Computed values

## tetragonal NbF4 (I4/mmm), two-dimensional crystal, 2-layer
rVV10 results
cleavage energy: 0.44 J/m2

## SiSe (Cmc21), sheet, 3 layers
HSE06+D3 results
remark: doubtful
cleavage energy: 0.19 J/m2

## triclinic InSe3 (P1), two-dimensional crystal, 2-layer
HSE06+D3 results
cleavage energy: 0.22 J/m2

## monoclinic Hf2ZrV2Se10 (C2/m), two-dimensional crystal, thickness 1 layer
r2SCAN+D3(BJ) results
cleavage energy: 0.38 J/m2

## monoclinic Hf4ZrS5Se5 (Cm), two-dimensional crystal, 2-layer
rVV10 results
cleavage energy: 0.40 J/m2

## hexagonal VSe2 (P-6m2), two-dimensional crystal, 3-layer
r2SCAN+D3(BJ) results
cleavage energy: 0.46 J/m2

## rhombohedral UO2F2 (R-3m), two-dimensional crystal, thickness 1 layer
r2SCAN+D3(BJ) results
cleavage energy: 0.19 J/m2

## orthorhombic GaSF (Pnnm), two-dimensional crystal, 2-layer
PET-OMat-S+D3(BJ) (machine-learned potential) results
cleavage energy: 0.37 J/m2

## tetragonal SrBiSe2F (P4/nmm), two-dimensional crystal, 2-layer
rVV10 results
cleavage energy: 0.61 J/m2

## monoclinic ordered MoS0.5Te1.5 (C2/m), two-dimensional crystal, 2-layer
r2SCAN+rVV10 results
cleavage energy: 0.40 J/m2

## monoclinic ordered HfS1.2Se0.8 (C2/m), two-dimensional crystal, 2-layer
PET-OMat-S+D3(BJ) (machine-learned potential) results
cleavage energy: 0.42 J/m2

## BSe (Fmm2), sheet, 3 layers
rVV10 results
cleavage energy: 0.36 J/m2

## rhombohedral ZrSHBr (R3m), two-dimensional crystal, thickness 1 layer
r2SCAN+D3(BJ)-ATM results
cleavage energy: 0.32 J/m2

## monoclinic Ta5S8 (C2/m), two-dimensional crystal, 2-layer
rev-vdW-DF2 results
cleavage energy: 0.44 J/m2

## orthorhombic SiAs2 (Pbam), two-dimensional crystal, 3-layer
PET-OMat-S+D3(BJ) (machine-learned potential) results
cleavage energy: 0.41 J/m2

## TaWS4 (Pmmn), sheet, 2 layers
r2SCAN+D3(BJ)+SOC results
cleavage energy: 0.50 J/m2

## AgNCO (P21/m), sheet, 2 layers
r2SCAN+D3(BJ) results
cleavage energy: 0.71 J/m2

## orthorhombic CuZnBi (Cmcm), two-dimensional crystal, 2-layer
vdW-DF2 results
remark: doubtful: the k-mesh, or the interpolation on it, may be too coarse
cleavage energy: 0.26 J/m2

## triclinic ordered ReS0.5Se1.5 (P-1), two-dimensional crystal, 3-layer
rVV10 results
cleavage energy: 0.46 J/m2

## triclinic SbBO3 (P-1), two-dimensional crystal, 2-layer
PET-OMat-S+D3(BJ) (machine-learned potential) results
cleavage energy: 0.40 J/m2

## orthorhombic Te2SeO7 (Pmn21), two-dimensional crystal, thickness 1 layer
SevenNet-l3i5+D3(BJ) (machine-learned potential) results
cleavage energy: 0.70 J/m2

## rhombohedral ZrS2 (R-3m), two-dimensional crystal, 5-layer
PET-OMat-S+D3(BJ) (machine-learned potential) results
cleavage energy: 0.42 J/m2

## trigonal Ac2SiBr2 (P-3m1), two-dimensional crystal, 2-layer
r2SCAN+D3(BJ) results
cleavage energy: 0.20 J/m2

## HgTeCl (P-1), sheet, 3 layers
rVV10 results
cleavage energy: 0.46 J/m2